Q: What does r²SCAN give for Ba₂Pd₄ZnGa₃ in P4̄m2?
A: The width of the photon-energy range with hyperbolic dispersion is 0.00 eV and the mean imaginary dielectric constant ε₂ due to interband transitions at wavelengths of 800 to 2500 nm is 34.

Task: estimate the r²SCAN result for MgTi₂Pt₂ in P4/mbm.
Answer: width of the photon-energy range with hyperbolic dispersion 0.00 eV and mean imaginary dielectric constant ε₂ due to interband transitions at wavelengths of 800 to 2500 nm 42

Q: What does r²SCAN give for LaPt₄In₄ in P6₃/mmc?
A: The width of the photon-energy range with hyperbolic dispersion is 0.00 eV and the mean imaginary dielectric constant ε₂ due to interband transitions at wavelengths of 800 to 2500 nm is 36.

Q: What does r²SCAN give for Mg₈Rh₂Ag in C2/m?
A: The width of the photon-energy range with hyperbolic dispersion is 0.00 eV and the mean imaginary dielectric constant ε₂ due to interband transitions at wavelengths of 800 to 2500 nm is 38.

Q: What does r²SCAN give for Sc₅Ag₄Ga in P4/mmm?
A: The width of the photon-energy range with hyperbolic dispersion is 0.00 eV and the mean imaginary dielectric constant ε₂ due to interband transitions at wavelengths of 800 to 2500 nm is 22.

Task: estimate the r²SCAN result for CaLaPdAu in Amm2.
Answer: width of the photon-energy range with hyperbolic dispersion 0.00 eV and mean imaginary dielectric constant ε₂ due to interband transitions at wavelengths of 800 to 2500 nm 30

Task: estimate the r²SCAN result for Ag2AuZn7 in Cm.
Answer: width of the photon-energy range with hyperbolic dispersion 0.00 eV and mean imaginary dielectric constant ε₂ due to interband transitions at wavelengths of 800 to 2500 nm 44

Task: estimate the r²SCAN result for Sc3Rh5B2 in P4/mbm.
Answer: width of the photon-energy range with hyperbolic dispersion 0.00 eV and mean imaginary dielectric constant ε₂ due to interband transitions at wavelengths of 800 to 2500 nm 32

Q: What does r²SCAN give for Sr2CuIn3 in Fmmm?
A: The width of the photon-energy range with hyperbolic dispersion is 0.00 eV and the mean imaginary dielectric constant ε₂ due to interband transitions at wavelengths of 800 to 2500 nm is 26.

Task: estimate the r²SCAN result for Pt2InBi in P-6m2.
Answer: width of the photon-energy range with hyperbolic dispersion 0.00 eV and mean imaginary dielectric constant ε₂ due to interband transitions at wavelengths of 800 to 2500 nm 18

Q: What does r²SCAN give for VNi9Si2 in P4/mmm?
A: The width of the photon-energy range with hyperbolic dispersion is 0.00 eV and the mean imaginary dielectric constant ε₂ due to interband transitions at wavelengths of 800 to 2500 nm is 58.

Task: estimate the r²SCAN result for Y2Al2Sn in Cmmm.
Answer: width of the photon-energy range with hyperbolic dispersion 0.00 eV and mean imaginary dielectric constant ε₂ due to interband transitions at wavelengths of 800 to 2500 nm 26

Q: What does r²SCAN give for CaNiGeH in P4/nmm?
A: The width of the photon-energy range with hyperbolic dispersion is 0.75 eV and the mean imaginary dielectric constant ε₂ due to interband transitions at wavelengths of 800 to 2500 nm is 9.8.

Q: What does r²SCAN give for Ta₄Pt₅Zn in P4/mmm?
A: The width of the photon-energy range with hyperbolic dispersion is 0.00 eV and the mean imaginary dielectric constant ε₂ due to interband transitions at wavelengths of 800 to 2500 nm is 35.

Q: What does r²SCAN give for YAu₃In in Pmmn?
A: The width of the photon-energy range with hyperbolic dispersion is 0.00 eV and the mean imaginary dielectric constant ε₂ due to interband transitions at wavelengths of 800 to 2500 nm is 55.

Q: What does r²SCAN give for Cu₅AuZn₆ in Cmmm?
A: The width of the photon-energy range with hyperbolic dispersion is 0.00 eV and the mean imaginary dielectric constant ε₂ due to interband transitions at wavelengths of 800 to 2500 nm is 12.

Task: estimate the r²SCAN result for La₃NiC₄ in C2/m.
Answer: width of the photon-energy range with hyperbolic dispersion 0.00 eV and mean imaginary dielectric constant ε₂ due to interband transitions at wavelengths of 800 to 2500 nm 32

Q: What does r²SCAN give for ScPd₃Ga₂ in P3̄m1?
A: The width of the photon-energy range with hyperbolic dispersion is 0.00 eV and the mean imaginary dielectric constant ε₂ due to interband transitions at wavelengths of 800 to 2500 nm is 25.

Q: What does r²SCAN give for La₃PdPt₂ in R3̄c?
A: The width of the photon-energy range with hyperbolic dispersion is 0.00 eV and the mean imaginary dielectric constant ε₂ due to interband transitions at wavelengths of 800 to 2500 nm is 27.

Q: What does r²SCAN give for ScMgSn2 in P4/mmm?
A: The width of the photon-energy range with hyperbolic dispersion is 0.00 eV and the mean imaginary dielectric constant ε₂ due to interband transitions at wavelengths of 800 to 2500 nm is 39.

Q: What does r²SCAN give for BaPtPb₃ in I4mm?
A: The width of the photon-energy range with hyperbolic dispersion is 0.00 eV and the mean imaginary dielectric constant ε₂ due to interband transitions at wavelengths of 800 to 2500 nm is 26.

Q: What does r²SCAN give for ordered ScHf₀.₅Zr₀.₅ in Pmm2?
A: The width of the photon-energy range with hyperbolic dispersion is 0.00 eV and the mean imaginary dielectric constant ε₂ due to interband transitions at wavelengths of 800 to 2500 nm is 46.

Q: What does r²SCAN give for Zr₂TaRh in P4/mmm?
A: The width of the photon-energy range with hyperbolic dispersion is 0.00 eV and the mean imaginary dielectric constant ε₂ due to interband transitions at wavelengths of 800 to 2500 nm is 52.

Q: What does r²SCAN give for Sr₂PdAl₇ in P4̄m2?
A: The width of the photon-energy range with hyperbolic dispersion is 0.00 eV and the mean imaginary dielectric constant ε₂ due to interband transitions at wavelengths of 800 to 2500 nm is 27.

Q: What does r²SCAN give for Ag₄Zn₄In in I4/mmm?
A: The width of the photon-energy range with hyperbolic dispersion is 0.00 eV and the mean imaginary dielectric constant ε₂ due to interband transitions at wavelengths of 800 to 2500 nm is 30.

Task: estimate the r²SCAN result for PdPt6Sb2 in Immm.
Answer: width of the photon-energy range with hyperbolic dispersion 0.00 eV and mean imaginary dielectric constant ε₂ due to interband transitions at wavelengths of 800 to 2500 nm 41

Q: What does r²SCAN give for Ho₅Ni₂Sb in I4/mcm?
A: The width of the photon-energy range with hyperbolic dispersion is 0.00 eV and the mean imaginary dielectric constant ε₂ due to interband transitions at wavelengths of 800 to 2500 nm is 38.

Q: What does r²SCAN give for Ca₄Ag₂In in P6₃/mmc?
A: The width of the photon-energy range with hyperbolic dispersion is 0.00 eV and the mean imaginary dielectric constant ε₂ due to interband transitions at wavelengths of 800 to 2500 nm is 44.

Q: What does r²SCAN give for SrRhZn₄ in Pmma?
A: The width of the photon-energy range with hyperbolic dispersion is 0.00 eV and the mean imaginary dielectric constant ε₂ due to interband transitions at wavelengths of 800 to 2500 nm is 49.

Task: estimate the r²SCAN result for CaMg₃Au₄ in P4/mmm.
Answer: width of the photon-energy range with hyperbolic dispersion 0.00 eV and mean imaginary dielectric constant ε₂ due to interband transitions at wavelengths of 800 to 2500 nm 36

Task: estimate the r²SCAN result for ordered Mg₁.₅Zn₃.₅Al in R3̄m.
Answer: width of the photon-energy range with hyperbolic dispersion 0.00 eV and mean imaginary dielectric constant ε₂ due to interband transitions at wavelengths of 800 to 2500 nm 84

Q: What does r²SCAN give for Sc2Ni4Pd2B in P4/mmm?
A: The width of the photon-energy range with hyperbolic dispersion is 0.00 eV and the mean imaginary dielectric constant ε₂ due to interband transitions at wavelengths of 800 to 2500 nm is 33.